Calculated properties

Mo3As2Te2 in R3m, No. 160
functional: anisotropic Eliashberg theory in r2SCAN
superconducting transition temperature from anisotropic Eliashberg theory with the r2SCAN functional: 0.4 K